Simulation summary

Crystal	Space group	Theory	ΔEf [eV per atom]
BaAgCuSb2 (barium silver copper antimonide)	#129	PET-OMat-S (machine-learned potential)	-0.49
LiInPaBr6 (lithium indium protactinium bromide)	#163	r2SCAN+rVV10	-1.48
K3MnSc3Se8 (potassium manganese scandium selenide)	#166	r2SCAN+rVV10	-1.60
Ni-Pd-Cu compound Ni4Pd4Cu	#139	DFT (r2SCAN)	-0.01
Ag3SiO4	#129	DFT (r2SCAN)	-1.18
Zn3HgSSeTe2	#42	PET-OMat-S (machine-learned potential)	-0.46
Hf-Ti-Ag compound HfTiAg	#129	DFT (r2SCAN)	-0.05
Rh-In compound RhIn2	#225	DFT (LDA)	-0.33
Cs-Li-Bi compound Cs5LiBi2	#194	r2SCAN+rVV10	-0.53
Sn4GeSe6	#12	DFT (r2SCAN)	-0.35
K6PbSe4 (potassium lead selenide)	#186	DFT (r2SCAN)	-1.20
BaIn6	P4/nbm	DFT (r2SCAN)	-0.34